Computed values

[r2SCAN] cubic YZrZn4 in F-43m: formation enthalpy = -0.3 eV per atom
[r2SCAN] orthorhombic Mg3Cu4Ge4 in Immm: reflectance at a wavelength of 450 nm = 52 %, reflectance at a wavelength of 550 nm = 51 %, reflectance at a wavelength of 633 nm = 51 %, reflectance at a wavelength of 650 nm = 52 %
[PBEsol] tetragonal CrSn2 in I4/mmm: softest optical mode frequency at q = 0 (negative if unstable) = 137.9 1/cm
[r2SCAN+U] cubic CaCrF6 in Fm-3m: energy above the convex hull = 9 meV per atom, mass density = 2.54 g/cm³
[r2SCAN] tetragonal Hf4Ru5Al in P4/mmm: wavelength at the reflectance minimum = 460 nm, dip reflectance = 46 %
[r2SCAN] Cu2Cd Laves phase in P63/mmc: electron-phonon coupling strength = 0.29, relative contribution of the three lowest phonon branches to λ = 16 %, superconducting critical temperature Tc = 0.00 K, Tc^aniso = 0.00 K, Sommerfeld constant γ including the electron-phonon factor (1 + λ) = 3.1 mJ/(K² mol of formula units), DOS at EF summed over both spin channels = 0.34 per eV per atom
[r2SCAN] orthorhombic FeCo2Pd3 in Cmmm: G-modulus = 75 GPa, modulus of elasticity = 198 GPa
[r2SCAN] tetragonal EuYPb6 in P4/mmm: electric field gradient Vzz at Eu = 2.37 ×10²¹ V/m², asymmetry parameter of the electric field gradient at Eu = 0.01, magnitude of the Eu quadrupole coupling constant = 51.8 MHz, max. NQR freq. (Eu) = 15.5 MHz, electric field gradient Vzz at Y = -1.05 ×10²¹ V/m², asymmetry parameter of the electric field gradient at Y = 0.07